formula & space group & system & functional & remark & result & expt. \\
\hline
Sc7CrHf16N16 & Fmmm, No. 69 & - & r²SCAN & - & density 10.31 g cm⁻³; decomposition energy (negative if stable) 180 meV atom⁻¹; E_coh 6.78 eV per atom; N(EF) 0.42 per eV per atom & - \\
CuZr2N2S2 & P2/m, No. 10 & spin-restricted & r²SCAN & - & density 5.17 g cm⁻³; E_coh 5.79 eV per atom; N(EF) 0.486 per eV per atom & - \\
Nb4V2CN & P-3m1 & - & r²SCAN & - & density 7.241 g cm⁻³; average distance from each atom to its closest neighbor 2.346 Å; a 3.074 Å; lattice parameter c 14.00 Å; average of the 3 shortest interatomic distances from the Nb site 2.188 Å & - \\
cesium carbonate (Cs2CO3) & P6_3/mmc, No. 194 & - & r²SCAN & elastically unstable & density 4.19 g cm⁻³ & Cs2CO3 (P21/c): density = 4.2 g/cm³ (298 K) \\
LaAgZn2 & F-43m, No. 216 & - & r²SCAN & - & density 7.436 g cm⁻³; average distance from each atom to its closest neighbor 3.014 Å; a 6.961 Å; average of the 8 shortest interatomic distances from the La site 3.014 Å & - \\
Zr2Co17 & R-3m, No. 166 & - & r²SCAN & - & density 8.59 g cm⁻³; E_coh 4.90 eV per atom; N(EF) 0.76 per eV per atom & - \\
Fe4Al5 & I4/mmm, No. 139 & - & r²SCAN & - & density 5.07 g cm⁻³; decomposition energy (negative if stable) 77 meV atom⁻¹; E_coh 4.24 eV per atom; N(EF) 0.48 per eV per atom & - \\
Ba5Pd3 & C2/m & - & r²SCAN & - & density 5.67 g cm⁻³ & - \\